{"compound": "cesium calcium chloride Cs₃Ca₂Cl₇", "space_group": "I4/mmm, #139", "method": "r²SCAN", "r2SCAN high-frequency relative permittivity": 2.57}
{"compound": "4H-ZnS", "space_group": "P63mc", "method": "GLLB-SC", "calculated band gap [eV]": 3.79, "experiment": "band gap 3.85 eV (4H)"}
{"compound": "calcium aluminum phosphide Ca₃AlP₃", "space_group": "P1̄, #2", "method": "r2SCAN+rVV10", "formation enthalpy [eV/atom]": -1.17}
{"compound": "AtBr₂Pb", "space_group": "C2/m, #12", "method": "r2SCAN shifted to the HSE06 gap + SOC", "static index of refraction (electronic only)": 2.37, "optical dielectric constant": 5.61, "n at 589 nm": 2.60, "static electronic birefringence": 0.641, "double refraction for 589 nm light": 0.875, "energy at which direct absorption first reaches 1 per micrometre [eV]": 1.74}
{"compound": "OP₂Sr₄", "space_group": "P2₁/m, #11", "method": "r2SCAN+rVV10", "electron density-of-states effective mass [m_0]": 0.27, "effective DOS Nc (T = 300 K) [cm⁻³]": 3.6e+18, "energy separation between the two lowest conduction bands [eV]": 0.34, "effective hole mass [m_0]": 0.63, "DOS effective mass m*_DOS (holes) [m_0]": 2.1, "effective valence band density of states (300 K) [cm⁻³]": 7.8e+19}
{"compound": "lanthanum aluminum antimonide La₅Al₂Sb", "space_group": "I4/mcm, #140", "method": "r²SCAN", "principal component of the electric field gradient at the aluminum site [×10²¹ V/m²]": -0.58, "EFG asymmetry (Al)": 0.95, "magnitude of CQ(Al) [MHz]": 2.05, "highest NQR transition frequency for Al [MHz]": 0.548, "principal component of the electric field gradient at the antimony site [×10²¹ V/m²]": -1.36, "EFG asymmetry (Sb)": 0.00}
{"compound": "rubidium uranium niobium oxide Rb₂UNbO₆", "space_group": "Fm3̄m, #225", "method": "r2SCAN+U", "electron density-of-states effective mass [m_0]": 9.5, "effective DOS Nc (T = 300 K) [cm⁻³]": 7.4e+20, "E(next same-spin CB) − E(lowest CB) [eV]": 0.00, "DOS effective mass m*_DOS (holes) [m_0]": 37, "effective valence band density of states (300 K) [cm⁻³]": 5.7e+21, "spacing between the uppermost valence band and the next one of like spin [eV]": 0.75}
{"compound": "titanium tantalum silicide TiTaSi", "space_group": "Fddd, #70", "system": "(010) surface", "method": "r²SCAN", "work function [eV]": 3.91}